Simulation summary

r²SCAN+rVV10 run on orthorhombic BaY2Te4 in Cmcm, orthorhombic, at 300 K finished: frequency below which phonons contribute 50% of κ_L in 100 nm grains = 51 1/cm, frequency below which phonons contribute 90% of κ_L in 100 nm grains = 124 1/cm
r²SCAN+U run on cubic Sr16YCo7Nb8O48 in Fm-3m, cubic, (110) slab, no spin (remark: may be polar) finished: surface energy per unit area = 1.91 J/m^2
r²SCAN run on monoclinic Ta2NbMo8 in C2/m, monoclinic finished: density of states at the Fermi energy including spin-orbit interaction = 0.48 per eV per atom
r²SCAN+rVV10 run on hexagonal YbAgBi in P6_3mc, hexagonal (remark: metallic, and in good metals electrons carry most of the heat) finished: Pugh's ratio B/G = 2.36, P-wave velocity V_P = 2.89 km s⁻¹, shear wave velocity = 1.50 km s⁻¹, average elastic wave velocity v_m = 1.68 km s⁻¹, θ_Debye = 170 K, minimal lattice thermal conductivity (k_min) = 0.38 W/mK
HSE06 run on rhombohedral cobalt hexafluorosilicate in R-3, rhombohedral finished: electronic part of the relative permittivity (ε_el) = 2.08, refractive index = 1.44, birefringence = 0.003, normal-incidence reflectance below the band gap = 0.033, α_e = 5.62 Å³ per formula unit
r²SCAN+rVV10 run on triclinic C9H6FNO3S in P-1, triclinic finished: bulk elastic modulus = 14 GPa
r²SCAN+rVV10 run on tetragonal Mg2SiSe4 in I-42m, tetragonal finished: Mg c-axis RMS displacement at 298 K = 0.148 Å, root-mean-square displacement of magnesium perpendicular to the c axis at 298 K = 0.123 Å, Si c-axis RMS displacement at 298 K = 0.108 Å, root-mean-square displacement of silicon perpendicular to the c axis at 298 K = 0.112 Å, Se c-axis RMS displacement at 298 K = 0.137 Å, root-mean-square displacement of selenium perpendicular to the c axis at 298 K = 0.119 Å
PBEsol run on MnAl in I41/amd finished: D(E) averaged from about 0.2 eV below to about 0.2 eV above E_F = 0.690 states/eV per atom, Fermi-surface average of v_F = 3.266 10⁵ m/s, spin polarisation in the vicinity of the Fermi level = -7.67 %, maximum local spin moment = 2.602 Bohr magnetons [expt.: MnAl (τ, P4/mmm): ordered moment = 1.94 μB (for Mn)]
SOGGA run on tetragonal ordered Sn0.5Ge0.25Si0.25 in P-4m2, tetragonal finished: bulk elastic modulus = 58 GPa
HSE06 run on trigonal Sm2O2Se in P-3m1, trigonal, (0001) slab, outermost layer O, subsurface Sm, from the bulk band edges (remark: 4f levels left out) finished: surface ionization energy = 5.01 eV
r²SCAN run on monoclinic Ca4PtN in C2/c, monoclinic finished: mean Bader effective charge Q_B of Ca = 1.24 e, mean Bader effective charge Q_B of Pt = -2.83 e, mean Bader effective charge Q_B of N = -2.11 e
r²SCAN+rVV10 run on orthorhombic thallium lead iodide in Cmcm, orthorhombic finished: Tl 6s PDOS per atom integrated over occupied states = 2.0, occupied Tl 6s band centre relative to the VBM = -4.00 eV, Tl 6p PDOS per atom integrated over occupied states = 0.9, Pb 6s PDOS per atom integrated over occupied states = 2.0, occupied Pb 6s band centre relative to the VBM = -6.91 eV, Pb 6p PDOS per atom integrated over occupied states = 1.6
r²SCAN+rVV10 run on a-ITO (In:Sn = 84:16) (remark: a learned potential made the glass) finished: mass density ρ_m = 6.87 g/cm³
r²SCAN+U run on YbVO3 in P-1 finished: absolute local spin moment on Yb including SOC = 0.57 Bohr magnetons, total m_s (with SOC) = 1.10 μB per formula unit
r²SCAN run on orthorhombic TiMn2Pt3 in Cmmm, orthorhombic finished: mean Bader effective charge Q_B of Ti = 1.49 e, mean Bader effective charge Q_B of Mn = 0.90 e, mean Bader effective charge Q_B of Pt = -1.10 e
r²SCAN run on orthorhombic Zr2TiIr2In3 in Amm2, orthorhombic finished: ε″ (interband, 0.5 eV) = 37, ε″ (interband, 0.75 eV) = 63, ε″ (interband, 1 eV) = 52, ε″ (interband, 1.25 eV) = 42, ε″ (interband, 1.5 eV) = 37, ε″ (interband, 2 eV) = 29
r²SCAN run on tetragonal Li4NiCuGa2 in P-4m2, tetragonal finished: Ni 3d PDOS per atom integrated over occupied states = 8.9, occupied Ni 3d band centre relative to E_F = -1.60 eV, Cu 3d PDOS per atom integrated over occupied states = 9.8, occupied Cu 3d band centre relative to E_F = -3.09 eV, Ga 4s PDOS per atom integrated over occupied states = 1.4, occupied Ga 4s band centre relative to E_F = -6.46 eV
r²SCAN with spin–orbit coupling run on tetragonal ordered Ba0.5Sr0.5Nb2O6 in P4/mmm, tetragonal, electrons as charge carriers finished: peak τ-scaled power factor σS²/τ at 300 K = 24 ×10¹⁰ W/(m K² s), peak τ-scaled power factor σS²/τ at 600 K = 64 ×10¹⁰ W/(m K² s), peak τ-scaled power factor σS²/τ at 900 K = 100 ×10¹⁰ W/(m K² s)
r²SCAN run on monoclinic Rb3HgO(PO4) in Cm, monoclinic finished: total magnetic moment per atom = 0.00 μB per atom
r²SCAN run on monoclinic La8Ir4In in C2/m, monoclinic finished: NN La–Ir separation = 2.81 Å, NN La–In separation = 3.51 Å
r²SCAN+rVV10 run on monoclinic BiScIn2S6 in P2_1/m, monoclinic finished: ionization potential (IP) of the isolated layer = 3.90 eV, electron affinity of the monolayer = 3.47 eV, layer thickness d (between outermost atomic centres) = 11.51 Å, bulk interlayer spacing = 10.10 Å, distance of closest approach between atoms of different layers = 3.13 Å
r²SCAN shifted to the HSE06 gap run on monoclinic Ba2OsN4 in P2_1/m, monoclinic finished: long-wavelength refractive index = 2.32, electronic part of the relative permittivity (ε_el) = 5.36, refractive index at 589 nm = 2.45, birefringence Δn at long wavelengths = 0.046, optical anisotropy Δn (589 nm) = 0.062, Abbe number V_d = 11
PBEsol run on tetragonal Ti3WPt2 in P4/mmm, tetragonal finished: c33 = 336.1 GPa, c44 = 62.92 GPa, free-carrier plasma energy averaged over all directions = 4.652 eV, Drude plasma frequency for light polarized in the basal plane = 4.914 eV, ω_p ∥ c = 4.076 eV, orientation-averaged ρλ product = 9.287 10⁻¹⁶ Ω m²
r²SCAN run on triclinic Tl2(HF2)2F in P-1, triclinic finished: cell volume per atom = 15.5 Å^3/atom